Calculated properties

GGA-PBEsol predicts that YCI (space group C2/m, no. 12) has a net magnetization of 0.0 μ_B/atom.
HSE06 hybrid DFT predicts that RaCuScSe3 (space group Cmcm, no. 63) has a net magnetization of 0.0 μ_B/atom.
GGA-PBE predicts that Li2TeO4 (space group Imma) has a net magnetization of 0.0 μ_B/atom.
r2SCAN+rVV10 gives HoBi (space group Fm-3m) (remark: 4f moments left out) a net magnetization of 0.0 μ_B/atom.
r2SCAN meta-GGA gives Na2LuYS4 (space group R-3m, no. 166) a net magnetization of 0.0 μ_B/atom.
r2SCAN meta-GGA gives lithium metaborate (space group Cc, no. 9) a net magnetization of 0.0 μ_B/atom.
r2SCAN+D4 gives Ag2TeBr6 (space group R-3, no. 148) a net magnetization of 0.0 μ_B/atom.
r2SCAN+rVV10 predicts that CsRbAu2Cl6 (space group I-4m2, no. 119) has a net magnetization of 0.0 μ_B/atom.
GGA-PBE gives ZnNiMn3O8 (space group P1, no. 1) a net magnetization of 0.5 μ_B/atom.
r2SCAN meta-GGA gives NaY2PS2 (space group P-3m1) a net magnetization of 0.0 μ_B/atom.
r2SCAN+rVV10 predicts that Na2RuO3 (space group C2/m, no. 12) has a net magnetization of 0.0 μ_B/atom.
r2SCAN meta-GGA predicts that spinel NiFe2O4 (space group Fd-3m) has a net magnetization of 0.0 μ_B/atom. In experiments on NiFe2O4 (Fd-3m), the saturation moment per atom is 0.329 μB (inverse spinel, 0 K).
r2SCAN+rVV10 predicts that SrRuB (space group P4/nmm, no. 129) has a net magnetization of 0.0 μ_B/atom.
GGA-PBEsol gives Ca2ScReO6 (space group Fm-3m) (remark: doubtful) a net magnetization of 0.1 μ_B/atom.
GGA-PBE predicts that Ta2WGeC (space group Cmcm, no. 63) has a net magnetization of 0.0 μ_B/atom.
HSEsol gives Tl2HgSnSe4 (space group I-42m, no. 121) a net magnetization of 0.0 μ_B/atom.
r2SCAN meta-GGA gives LaC6 (space group R-3m) a net magnetization of 0.0 μ_B/atom.
r2SCAN meta-GGA gives lutetium chloride (space group P-31m, no. 162) a net magnetization of 0.0 μ_B/atom.
r2SCANh predicts that orthorhombic TiNiSi has a net magnetization of 0.0 μ_B/atom.
GGA-PBE predicts that Mg2Ir5ZnB2 (space group P4/mbm, no. 127) has a net magnetization of 0.0 μ_B/atom.
r2SCAN meta-GGA gives Fe4Cu2Be9Si3 (space group C2) a net magnetization of 0.0 μ_B/atom.
r2SCAN+U predicts that Cs2Rb2V3F10 (space group I4/mmm, no. 139) has a net magnetization of 0.0 μ_B/atom.
r2SCAN+D4 predicts that Au3AsSe (space group R3m, no. 160) has a net magnetization of 0.0 μ_B/atom.
r2SCAN+rVV10 gives gadolinium dichloride (space group P-3m1, no. 164) a net magnetization of 0.0 μ_B/atom.
r2SCAN meta-GGA gives Tl2GaAlTe4 (space group I-42m) a net magnetization of 0.0 μ_B/atom.
r2SCAN meta-GGA gives Ni4AlAs2 (space group P42/mnm, no. 136) a net magnetization of 0.0 μ_B/atom.
r2SCAN meta-GGA gives La3Ni4Si4 (space group I4/mmm, no. 139) a net magnetization of 0.0 μ_B/atom.
r2SCAN meta-GGA gives HoCoPd6 (space group Fm-3m, no. 225) (remark: 4f moments left out; the magnetic order is undecided) a net magnetization of 0.4 μ_B/atom.
r2SCAN meta-GGA gives AuThN (space group I4/mmm, no. 139) a net magnetization of 0.0 μ_B/atom.
r2SCAN meta-GGA predicts that half-Heusler MgPtSn has a net magnetization of 0.0 μ_B/atom.
optB86b-vdW predicts that Zr2HCl4 (space group Pm) has a net magnetization of 0.0 μ_B/atom.
r2SCAN+rVV10 predicts that Nb9Se (space group C2/m, no. 12) has a net magnetization of 0.0 μ_B/atom.